Calculated properties

## monoclinic Sr4Fe4O11 (C2/m)
r²SCAN+U results
energy of the lowest non-ferromagnetic order relative to the ferromagnetic state: -58 meV per magnetic atom